DFT results

V5Ge (space group Cmmm) by LDA → unit cell volume 152.2 Å³, number of formula units Z 2
NbW3S8 (space group Pmm2) by GFN1-xTB (tight binding) → unit cell volume (12 atoms) 202.6 Å³
Pb2SbCl (space group P-6m2) by r2SCAN+rVV10 → cell volume V 127.6 Å³, number of atoms in the cell 4
NaCl-type ScAs by PBEsol → unit cell volume (8 atoms) 158.4 Å³
Sr13Cu2S5 (space group P3m1) by r²SCAN → unit-cell volume 736.8 Å³, number of formula units Z 1
SnGe2Sb2Te6 (space group R3m) by r2SCAN+rVV10 → cell volume (hexagonal axes, 33 atoms) 1010 Å³
AuAg (space group Pm-3m) by PBEsol → cell volume (Z = 1) 33.78 Å³
Y2ScInN4 (space group R3m) by PBE → cell volume (hexagonal axes) 323.9 Å³, number of atoms in the cell 24, volume per atom 13.50 Å³
Nb5Pd (space group P4/mmm) by PET-OMAD-S (machine-learned potential) → unit cell volume (Z = 1) 102.8 Å³
AgGaSTe (space group R3m) by PBEsol → unit cell volume (hexagonal axes) 306.4 Å³, number of formula units Z 3
GaHfN (space group I4/mmm) by r²SCAN → unit cell volume (Z = 4) 202.8 Å³
CaMg2As2 (space group P-3m1) by r²SCAN → cell volume (Z = 1) 116.5 Å³
K2C2O5 (space group C2) by r²SCAN → unit cell volume 257.8 Å³, number of formula units Z 2, volume per atom 14.32 Å³
MgCu2Zn9 (space group P6/mmm) by r²SCAN → volume of the conventional unit cell 171.6 Å³, number of atoms in the cell 12
Rb2CaMgSb2 (space group P-4m2) by PET-OMat-S (machine-learned potential) → cell volume 228.7 Å³, number of formula units Z 1
NbW3Mo8 (space group Cmmm) by PET-OMAD-S (machine-learned potential) → cell volume 374.2 Å³, number of atoms in the cell 24
β-Zn2V2O7 by PET-OMat-S (machine-learned potential) → cell volume V (Z = 2) 278.0 Å³, volume per atom 12.64 Å³
CsGeClI2 (space group P4/mmm) by PET-MAD-S 1.6 (machine-learned potential) → unit cell volume 187.8 Å³, number of formula units Z 1
Ta3Al4 (space group Immm) by PBEsol → unit cell volume (Z = 2) 225.8 Å³
Hg5S2Se2Te (space group I-4m2) by PBE+D3(BJ) → conventional cell volume (20 atoms) 587.5 Å³, volume per atom 29.37 Å³
CsIr4Al3Ge (space group P4/nmm) by r2SCAN+rVV10 → cell volume 320.0 Å³, number of formula units Z 2, volume per atom 17.78 Å³
NaCuO2 (space group C2/m) by r2SCAN+U+rVV10 → volume of the unit cell (24 atoms) 259.7 Å³, volume per atom 10.82 Å³
Li2Ni4AlSi (space group P4/mmm) by r²SCAN → volume of the conventional unit cell 85.84 Å³, number of atoms in the cell 8, volume per atom 10.73 Å³
Ca6Zn2N (space group Fm-3m) by r²SCAN → cell volume V 981.0 Å³, number of formula units Z 4
SbHF2 (space group P4/mmm) by LDA → unit cell volume 77.26 Å³, number of formula units Z 1
Fe3Ag3Zn2 (space group P4/mmm) by r²SCAN → unit cell volume 114.5 Å³, number of formula units Z 1
V9InSn2 (space group Cmcm) by r²SCAN → unit cell volume (Z = 4) 744.5 Å³
Al2GeSiO7 (space group Cm) by PBEsol → unit cell volume (Z = 2) 231.1 Å³, volume per atom 10.50 Å³
CsKPa2Se6 (space group P-6m2) by r2SCAN+rVV10 → volume of the unit cell 345.5 Å³, number of formula units Z 1
InAl2GaP3Sb (space group Pm) by HSE06 → unit cell volume 189.7 Å³, number of atoms in the cell 8
ZrSnGe2O7 (space group C2) by r²SCAN → unit cell volume (Z = 2) 301.0 Å³, volume per atom 13.68 Å³
Ir2NbVO8 (space group Pmmm) by PET-OMat-S (machine-learned potential) → cell volume (Z = 1) 134.5 Å³, volume per atom 11.21 Å³